{"formula": "KTlBeI4", "sg": "P21/m", "xc": "r2SCAN+rVV10", "volume [Å³/atom]": 37.0}
{"formula": "CuCaP2O7", "sg": "P21/c", "xc": "r2SCAN shifted to the HSE06 gap", "direct-transition absorption onset at α = 1 × 10⁴ cm⁻¹ [eV]": 4.31, "computed absorption edge offset above Eg [eV]": 0.01, "direct-transition absorption onset at α = 10 × 10⁴ cm⁻¹ [eV]": 5.23, "optical absorption coefficient for vertical transitions at a wavelength of 589 nm [per μm]": 0.00, "ideal PCE at 0.5 μm absorber thickness (direct transitions only) [%]": 0.0}
{"formula": "PdTi2Si2", "sg": "C2/m", "case": "neutral antisite silicon on the palladium sublattice, 30-atom supercell, referenced to the pure elements", "xc": "BEEF-vdW", "remark": "doubtful: it includes the strain energy of another functional's geometry", "E_f [eV]": 1.01}
{"formula": "SnLu3C", "sg": "Pm-3m", "xc": "r2SCAN meta-GGA", "λep": 0.28, "percentage of the electron-phonon coupling constant λ from the three lowest branches [%]": 24, "SC transition temperature (Tc) [K]": 0.00, "anisotropic superconducting transition temperature [K]": 0.00, "phonon-enhanced Sommerfeld coefficient [mJ/(K² mol of formula units)]": 6.3, "Fermi-level density of states g(EF) summed over spin [per eV per atom]": 0.42}
{"formula": "Bi4Pd15Sb", "sg": "P4/mmm", "xc": "r2SCAN meta-GGA", "absorptive part of the interband relative permittivity at 3 eV": 12, "absorptive part of the interband relative permittivity at 5 eV": 7.5}
{"formula": "Ti4OTe9I4", "sg": "C2/c", "xc": "r2SCAN+rVV10", "E_hull [meV/atom]": 0.0, "E_coh per atom [eV atom⁻¹]": 3.71, "ρ_calc [g/cc]": 5.49, "formation energy with SOC [eV atom⁻¹]": -0.879}
{"formula": "cubic cobalt monoxide", "sg": "Fm-3m", "case": "start: r²SCAN", "xc": "G0W0 from r2SCAN", "fundamental gap from single-shot GW on top of r²SCAN [eV]": 2.16, "smallest same-spin direct gap from G0W0 on top of r²SCAN [eV]": 2.68, "spin splitting of the conduction band edge (r2SCAN+G0W0) [eV]": 0.00, "energy separation between the spin-up and spin-down valence band maxima in single-shot GW starting from r2SCAN [eV]": 0.00}
{"formula": "ZnPdYSi2", "sg": "I-4m2", "xc": "r2SCAN meta-GGA", "D(EF) [per eV per atom]": 0.19}
{"formula": "Bi2Ca5O2", "sg": "P4/mmm", "case": "under biaxial strain of +2.4% in the (001) plane", "xc": "DFT (PBEsol)", "median ħω of optical transitions [eV]": 3.433, "strain-induced change in total energy [meV/atom]": 9.955, "average in-plane normal stress (+ tensile, − compressive) [GPa]": 2.837}
{"formula": "FeSr2TeO6", "sg": "P-1", "xc": "HSE06 hybrid DFT", "computed energy band gap [eV]": 1.95}
{"formula": "Cu(111)/SiO2(110) (rutile structure)", "measured": "Cu on SiO2: work of adhesion = 0.5 J/m² (1423 K, liquid metal, contact angle)", "xc": "r2SCAN+rVV10", "remark": "this method failed a lab check: a work of adhesion's change between two substrates", "interfacial cleavage energy [J m-2]": 0.740, "work of adhesion (capped at twice the metal surface energy) [J m-2]": 0.741, "contact angle θ [deg]": 127}
{"formula": "MgNa2Si5O12", "sg": "P2/c", "case": "antisite sodium on the magnesium sublattice", "xc": "r2SCAN with HSE06 band edges", "remark": "further charges may be stable", "ZPL (e⁻ capture at q = 0) [eV]": 5.65, "Franck–Condon relaxation energy on electron trapping by the 0 charge state [eV]": 0.90, "mean energy of the phonons coupled to electron capture by a center of charge 0 [meV]": 83, "lower limit of the Huang-Rhys parameter for electron capture at q = 0": 10.8, "classical NMP barrier (e⁻ capture, initial charge state 0) [eV]": 6.32, "PL peak position for radiative electron capture by the 0 charge state [eV]": 4.76}
{"formula": "Ga3Sr3N5", "sg": "P-1", "xc": "r2SCAN meta-GGA", "maximum phonon frequency [cm-1]": 717, "highest LO phonon frequency at Γ [cm-1]": 716, "centroid of the phonon DOS [cm-1]": 305, "Debye temperature from the mean lattice vibrational frequency [K]": 585, "width of the largest phonon bandgap [cm-1]": 15, "ZPVE [meV/atom]": 56.7}
{"formula": "Sr(OH)Cl·4H2O", "sg": "P-1", "xc": "r2SCAN+rVV10 shifted to the HSE06 gap", "direct-transition absorption onset at α = 1 × 10⁴ cm⁻¹ [eV]": 6.51, "computed absorption edge offset above Eg [eV]": 0.16, "direct-transition absorption onset at α = 10 × 10⁴ cm⁻¹ [eV]": 7.09, "optical absorption coefficient for vertical transitions at a wavelength of 589 nm [per μm]": 0.00, "ideal PCE at 0.5 μm absorber thickness (direct transitions only) [%]": 0.0}
{"formula": "alpha-zinc orthophosphate", "sg": "C2/c", "xc": "r2SCAN meta-GGA", "electron–LO-phonon coupling constant αe": 2.44, "polaronic binding energy of a conduction electron [meV]": 138, "electron polaron mass [m0]": 0.73, "hole Fröhlich coupling constant": 7.25, "average LO phonon energy [meV]": 55}
{"formula": "InZnPd", "sg": "I4/mmm", "xc": "r2SCAN meta-GGA", "R at λ = 450 nm [%]": 46, "R at λ = 550 nm [%]": 54, "R at λ = 633 nm [%]": 73, "R at λ = 650 nm [%]": 75}
{"formula": "ZnCu6Mg5", "sg": "Immm", "xc": "r2SCAN meta-GGA", "color coordinate L*": 89, "CIELAB a* (+ red, − green)": -6, "b* (CIELAB color)": -3, "C* (CIELAB color)": 6}
{"formula": "ordered Si0.5Ge1.5N2O", "sg": "P1", "xc": "r2SCAN+D3(BJ)-ATM", "me* [m0]": 0.37}
{"formula": "ThIn3", "sg": "Pm-3m", "case": "(100) surface, ending in 2 In over ThIn", "xc": "r2SCAN meta-GGA", "WF [eV]": 4.12}
{"formula": "PtNbB(100) surface", "sg": "Cmcm", "case": "PtNbB-terminated, with PtNbB beneath", "xc": "r2SCAN meta-GGA", "WF [eV]": 4.61}
{"formula": "GaCuIrMg3Y3", "sg": "P-6", "xc": "r2SCAN meta-GGA", "bare conduction-electron plasma energy Ep [eV]": 3.45, "minimum unscreened plasma energy over polarizations [eV]": 2.76, "lowest plasmon energy ħω_pl [eV]": 13.51, "−ε1/ε2 at 633 nm": 0.17, "solar absorptivity of the opaque material [%]": 37, "daylight transmittance of a 10 nm film [%]": 23}
{"formula": "InSbSSe2", "sg": "P3m1", "case": "-1% uniaxial deformation along [11-20]", "xc": "rev-vdW-DF2", "volume [Å³/atom]": 25.5}
{"formula": "C12H15N3S", "sg": "P-1", "xc": "r2SCAN+rVV10", "Bader partial charge averaged over C sites [e]": 0.14, "Bader partial charge averaged over H sites [e]": 0.10, "Bader partial charge averaged over N sites [e]": -1.02, "Bader partial charge averaged over S sites [e]": -0.07}
{"formula": "NiPd3Fe2", "sg": "C2/m", "xc": "EAM (force field)", "bulk modulus [GPa]": 173}